First-principles data

TaBe2 (space group Fd-3m) was studied in DFT (PBEsol), where its conventional cell volume equals 271.2 Å³ and its number of atoms in the cell equals 24. Within DFT (r2SCAN), Ca7CuNb8F48 (space group P-1) is found to have a conventional cell volume of 1141 Å³ and a number of atoms in the cell of 64. Th3P4-type Nd3Te4 was studied in revPBE+D3, where its conventional cell volume equals 820.4 Å³, its number of formula units Z equals 4 and its volume per atom equals 29.30 Å³. Within DFT (PBEsol), LiFeHfTiO6 (space group R3) is found to have a conventional cell volume (hexagonal axes, Z = 3) of 317.9 Å³. CoRu3AgCd3 (space group P4mm) was studied in PET-OMat-S (machine-learned potential), where its conventional cell volume (Z = 1) equals 132.0 Å³. CuGaSi2O6 (space group R3) was studied in hybrid DFT (HSE06), where its conventional cell volume (hexagonal axes) equals 266.2 Å³ and its number of formula units Z equals 3. Within DFT (r2SCAN), TlNO2 (space group P3_121) is found to have a conventional cell volume (12 atoms) of 196.9 Å³. Within HSEsol, SrScIn (space group P4/nmm) is found to have a conventional cell volume of 188.8 Å³ and a number of formula units Z of 2. W2RuCo (space group P4/mmm) was studied in DFT (LDA), where its conventional cell volume (Z = 1) equals 53.69 Å³. Within DFT (PBEsol), MnCu2 (space group Pnma) is found to have a conventional cell volume (12 atoms) of 141.3 Å³. Within PET-OMat-S (machine-learned potential), Sc2Pd2Ge (space group C2/c) is found to have a conventional cell volume (20 atoms) of 359.1 Å³. Tutton salt K2Co(SO4)2·6H2O was studied in r²SCAN+U, where its conventional cell volume (62 atoms) equals 650.4 Å³ and its volume per atom equals 10.49 Å³. Within DFT (r2SCAN), SrMnF6 (space group R-3m) is found to have a conventional cell volume (hexagonal axes, 24 atoms) of 296.6 Å³. Within PET-OMat-S (machine-learned potential), Mo3SiC4 (space group P-43m) is found to have a conventional cell volume of 98.69 Å³ and a number of formula units Z of 1. Within vdW-DF2, chalcopyrite ZnSiP2 (space group I-42d) is found to have a conventional cell volume of 328.2 Å³ and a number of atoms in the cell of 16. Within DFT (r2SCAN), Na5Mn5P4N (space group P4/n) is found to have a conventional cell volume of 541.5 Å³ and a number of atoms in the cell of 30. Within DFT (r2SCAN), W24Mo3TcGeAs (space group P4mm) is found to have a conventional cell volume (Z = 1) of 473.4 Å³. Within r²SCAN+U, beta2-Na2UF6 is found to have a conventional cell volume of 114.2 Å³ and a number of formula units Z of 1. Within DFT (r2SCAN), ZrBi2 (space group I4/mcm) is found to have a conventional cell volume (12 atoms) of 320.6 Å³. Pb3S2Se (space group P-3m1) was studied in DFT (LDA), where its conventional cell volume equals 154.0 Å³ and its number of atoms in the cell equals 6. ZnAlPSe (space group R3m) was studied in r²SCAN+rVV10, where its conventional cell volume (hexagonal axes) equals 512.4 Å³ and its number of formula units Z equals 6. Cd4SnSe5 (space group I4/mmm) was studied in PET-MAD-S 1.6 (machine-learned potential), where its conventional cell volume equals 474.6 Å³ and its number of atoms in the cell equals 20. Within DFT (r2SCAN), Hf9HgSn2 (space group P4_2/mmc) is found to have a conventional cell volume (24 atoms) of 513.4 Å³. Within MACE-MPA-0 (machine-learned potential), GeSi5 (space group C2/m) is found to have a conventional cell volume of 501.2 Å³, a number of formula units Z of 4 and a volume per atom of 20.88 Å³.